First-principles data

rVV10 gives GeAs2S4 (R-3m, #166) a conventional cell volume (hexagonal axes) of 443.7 Å³, a number of formula units Z of 3 and a volume per atom of 21.13 Å³.

DFT-r2SCAN gives Al2CN (Pm) a cell volume V (Z = 2) of 90.48 Å³ and a volume per atom of 11.31 Å³.

DFT-r2SCAN gives the Ca-Zn-In compound CaZnIn4 (Cmcm, #63) a unit cell volume (24 atoms) of 589.0 Å³.

r²SCAN+rVV10 gives SnSiF (R-3m, #166) a unit cell volume (hexagonal axes) of 431.6 Å³ and a number of atoms in the cell of 18.

Stillinger-Weber (force field) gives 2H-zinc sulphide a unit-cell volume of 79.01 Å³, a number of atoms in the cell of 4 and a volume per atom of 19.75 Å³.

Stillinger-Weber (force field) predicts that Cd3Zn3S2Se4 (Pm) has a cell volume V of 289.1 Å³ and a number of atoms in the cell of 12.

DFT-PBEsol predicts that LiTaO3 (Cmcm) has a unit-cell volume (20 atoms) of 279.5 Å³.

DFT-PBEsol gives the yttrium lutetium nitride YLuN2 (P-3m1, #164) a unit cell volume of 163.6 Å³ and a number of atoms in the cell of 12.

DFT-PBEsol predicts that Nb2WCN2 (Pm, #6) has a volume of the unit cell of 63.59 Å³ and a number of formula units Z of 1.

MACE-MPA-0 (machine-learned potential) gives the Nb-Au-In compound NbAuIn2 (P4/mmm, #123) a cell volume of 78.49 Å³ and a number of formula units Z of 1.

SevenNet-0 (machine-learned potential) predicts that Au6BSi2 (P-62m) has a conventional cell volume of 157.2 Å³ and a number of formula units Z of 1.

SCAN predicts that the hafnium niobium selenide Hf3Nb2Se10 (I4/mmm, #139) has a unit cell volume (30 atoms) of 670.5 Å³ and a volume per atom of 22.35 Å³.